orthorhombic TaLiO3 (space group Cmcm)
functional: DFT-r2SCAN
conduction-band density-of-states effective mass: 1.0 m_e
effective density of states for electrons at room temperature: 2.6e+19 cm⁻³
energy offset of the second conduction band from the first: 0.24 eV
hole effective mass: 2.3 m_e
hole density-of-states effective mass: 4.4 m_e
effective density of states in the valence band at room temperature: 2.3e+20 cm⁻³

c-BN(001)–HfNi2Si2 interface
functional: DFT-r2SCAN
specific interfacial energy: 3.48 J/m2

MgTiO3(10-14) [R-3]/BN(110) [F-43m]
functional: r2SCAN+rVV10 with HSE06 band edges
barrier height for holes going from MgTiO3 to BN: -2.56 eV
barrier height for electrons going from BN to MgTiO3: -3.09 eV

HoRh6Ge4 (space group P-6m2)
functional: DFT-r2SCAN
shear modulus G: 82 GPa
E: 217 GPa

rhombohedral SnAg3Y3Se8 (space group R-3m)
functional: r2SCAN+rVV10
L* value: 61
a* (CIELAB colour): -3
color parameter b*: -4
colour coordinate C* (CIELAB): 5

tetragonal GaAg2BSe4 (space group I-4)
functional: DFT-r2SCAN
ordinary index of refraction no (E ⊥ c): 2.844
refractive index nc (E ∥ c): 2.777

hexagonal Cu6RhNi2 (space group P-6m2)
functional: r2SCAN + SOC
orbital magnetic moment of nickel with spins along c: 0.038 μ_B
orbital moment per Ni atom (M ∥ a): 0.029 μ_B

Ga3O3(PO4) (space group R3m), V on Ga's site
functional: r2SCAN with HSE06 band edges
PL FWHM (300 K, hole capture, initial charge 0): 0.76 eV

CaNi2SiP (space group P4/nmm)
functional: DFT-r2SCAN
average net Bader charge per Ca atom: 1.37 e
average net Bader charge per Ni atom: -0.35 e
average net Bader charge per Si atom: 0.18 e
average net Bader charge per P atom: -0.84 e

SrSnF6 (space group Fm-3m)
functional: DFT-r2SCAN
pressure coefficient dω/dp of the highest optical phonon: 13.1 cm-1/GPa
mode Grüneisen parameter γ of the highest optical phonon: 1.10
lowest Grüneisen parameter among modes from 50 cm-1 upward: -1.6
K: 52 GPa

tetragonal InVCo2 (space group P4/mmm)
functional: DFT-r2SCAN
small-sphere absorption in water over the 400–700 nm range: 7.9 μm²/μm³
small-sphere absorption in water over the 700–1350 nm range: 2.9 μm²/μm³

trigonal Pt2Ba5O9 (space group P321), at 600 K
functional: DFT-r2SCAN
heat-carrier mean free path (median): 12 nm
thermal-conductivity-weighted median phonon group velocity: 2.0 km/s
median lifetime of heat-carrying phonons: 4.7 ps